Computed values

CaLaN (space group P4/nmm) was studied in r2SCAN+rVV10, where its absolute value of eQV_zz/h at the lanthanum nucleus equals 71.2 MHz, its frequency of the uppermost La NQR line equals 15.2 MHz, its N-site V$_{zz}$ equals 0.12 ×10²¹ V/m², its EFG asymmetry parameter η at the N site equals 0.00, its absolute value of eQV_zz/h at the nitrogen nucleus equals 0.059 MHz and its frequency of the uppermost N NQR line equals 0.044 MHz.

CaCoP (space group C2/m) was studied in r2SCAN, where its absolute value of eQV_zz/h at the cobalt nucleus equals 34.4 MHz, its frequency of the uppermost Co NQR line equals 7.16 MHz, its P-site V$_{zz}$ equals 6.37 ×10²¹ V/m² and its EFG asymmetry parameter η at the P site equals 0.53.

Within r2SCAN, LaPtGeSi$_2$ (space group I4mm) is found to have an absolute value of eQV_zz/h at the germanium nucleus of 17.9 MHz, a frequency of the uppermost Ge NQR line of 2.98 MHz and a Si-site V$_{zz}$ of 4.37 ×10²¹ V/m².

La$_2$Sc$_2$CSb$_2$ (space group I4/mmm) was studied in r2SCAN, where its absolute value of eQV_zz/h at the antimony nucleus equals 38.1 MHz and its frequency of the uppermost Sb NQR line equals 11.4 MHz.